| formula | symmetry | method | lowest optical phonon at Γ (negative if imaginary) by PBEsol [cm⁻¹] | highest phonon at Γ without the LO shift by PBEsol [cm⁻¹] | lowest phonon among the waves that double the cell (negative if imaginary) by PBEsol [cm⁻¹] | top of the phonon spectrum by PBEsol [cm⁻¹] |
|---|---|---|---|---|---|---|
| Ni4AlSi3 | P-6m2 | PBEsol, harmonic | 65 | 406 | -6 | 434 |